Within r²SCAN, Mg$_3$RhAg [Cmcm] is found to have an energy above hull of 36 meV/atom, a cohesive energy of 2.99 eV/atom, a states at Fermi level of 0.37 per eV per atom, an unenhanced Sommerfeld coefficient of 4.35 mJ/(mol K²) and a density of 5.48 g/cm³.
Within r²SCAN, Zr$_3$NiAu$_2$Al$_3$ [P$\bar{6}$2m] is found to have an energy above hull of 0.0 meV/atom, a cohesive energy of 5.09 eV/atom, a states at Fermi level of 0.35 per eV per atom, an unenhanced Sommerfeld coefficient of 7.38 mJ/(mol K²), a density of 8.44 g/cm³ and a formation energy with spin-orbit coupling of -0.754 eV/atom.
Within r²SCAN, NbV$_2$In [P4/mmm] is found to have an energy above hull of 53 meV/atom, a cohesive energy of 4.64 eV/atom, a states at Fermi level of 0.44 per eV per atom, an unenhanced Sommerfeld coefficient of 4.16 mJ/(mol K²) and a density of 7.46 g/cm³.
Within r²SCAN, HoRuGa$_3$ [Pm$\bar{3}$m] is found to have an energy above hull of 0.0 meV/atom, a states at Fermi level of 0.32 per eV per atom, an unenhanced Sommerfeld coefficient of 3.80 mJ/(mol K²) and a density of 9.21 g/cm³.
Within r²SCAN, Ni$_3$Ir$_2$Zn$_2$ [C2/m] is found to have an energy above hull of 69 meV/atom, a cohesive energy of 4.54 eV/atom, a states at Fermi level of 0.76 per eV per atom, an unenhanced Sommerfeld coefficient of 12.46 mJ/(mol K²), a density of 13.2 g/cm³ and a formation energy with spin-orbit coupling of -0.092 eV/atom.
Within r²SCAN, La$_3$RhPd$_2$In$_3$ [P$\bar{6}$2m] is found to have an energy above hull of 5 meV/atom, a cohesive energy of 4.49 eV/atom, a states at Fermi level of 0.69 per eV per atom, an unenhanced Sommerfeld coefficient of 14.58 mJ/(mol K²) and a density of 8.30 g/cm³.
Ca2MnIr3 [R-3m] was studied in r²SCAN, where its energy above hull equals 0.0 meV/atom, its cohesive energy equals 5.29 eV/atom, its states at Fermi level equals 0.75 per eV per atom, its unenhanced Sommerfeld coefficient equals 10.56 mJ/(mol K²), its density equals 11.05 g/cm³ and its formation energy with spin-orbit coupling equals -0.501 eV/atom.
Mg$_2$Ir$_5$AlP$_2$ [P4/mbm] was studied in r²SCAN, where its energy above hull equals 95 meV/atom, its cohesive energy equals 5.54 eV/atom, its states at Fermi level equals 0.26 per eV per atom, its unenhanced Sommerfeld coefficient equals 6.0 mJ/(mol K²), its density equals 12.55 g/cm³ and its formation energy with spin-orbit coupling equals -0.571 eV/atom.
Ba$_2$IrAgZn$_6$ [Fm$\bar{3}$m] was studied in r²SCAN, where its energy above hull equals 94 meV/atom, its cohesive energy equals 2.52 eV/atom, its states at Fermi level equals 0.34 per eV per atom, its unenhanced Sommerfeld coefficient equals 8.1 mJ/(mol K²), its density equals 6.76 g/cm³ and its formation energy with spin-orbit coupling equals -0.231 eV/atom.
Within r²SCAN, Sc6Rh2Zn [Immm] is found to have an energy above hull of 34 meV/atom, a cohesive energy of 4.61 eV/atom, a states at Fermi level of 0.97 per eV per atom, an unenhanced Sommerfeld coefficient of 20.61 mJ/(mol K²) and a density of 4.89 g/cm³.
NiRh$_2$ [Immm] was studied in r²SCAN, where its energy above hull equals 41 meV/atom, its cohesive energy equals 5.14 eV/atom, its states at Fermi level equals 1.39 per eV per atom, its unenhanced Sommerfeld coefficient equals 9.81 mJ/(mol K²) and its density equals 11.4 g/cm³.
Within r²SCAN, Mg$_5$NiAg$_2$ [Pbam] is found to have an energy above hull of 50 meV/atom, a cohesive energy of 2.48 eV/atom, a states at Fermi level of 0.37 per eV per atom, an unenhanced Sommerfeld coefficient of 6.96 mJ/(mol K²) and a density of 4.61 g/cm³.
Ba$_2$Ge$_2$Si [C2/m] was studied in r²SCAN, where its energy above hull equals 66 meV/atom, its cohesive energy equals 3.85 eV/atom, its states at Fermi level equals 0.33 per eV per atom, its unenhanced Sommerfeld coefficient equals 3.90 mJ/(mol K²) and its density equals 4.96 g/cm³.
Within r²SCAN, CaReN$_2$ [P4/mmm] is found to have an energy above hull of 0.0 meV/atom, a cohesive energy of 5.61 eV/atom, a states at Fermi level of 0.25 per eV per atom, an unenhanced Sommerfeld coefficient of 2.40 mJ/(mol K²), a density of 8.53 g/cm³ and a formation energy with spin-orbit coupling of -0.795 eV/atom.
CoIrP [F$\bar{4}$3m] was studied in r²SCAN, where its energy above hull equals 0.0 meV/atom, its cohesive energy equals 5.55 eV/atom, its states at Fermi level equals 0.35 per eV per atom, its unenhanced Sommerfeld coefficient equals 2.46 mJ/(mol K²), its density equals 12.24 g/cm³ and its formation energy with spin-orbit coupling equals -0.461 eV/atom.
Y3Fe3Bi [P63/m] was studied in r²SCAN, where its energy above hull equals 111 meV/atom, its cohesive energy equals 4.34 eV/atom, its states at Fermi level equals 0.63 per eV per atom, its unenhanced Sommerfeld coefficient equals 10.43 mJ/(mol K²), its density equals 6.61 g/cm³ and its formation energy with spin-orbit coupling equals -0.240 eV/atom.